formula  space group  theory  result
B2Rh3Zr  P6/mmm  DFT-r2SCAN  net moment 0.00 μB/formula unit
CuLuPbSe3  Cmcm  rev-vdW-DF2  total magnetic moment per formula unit 0.00 μB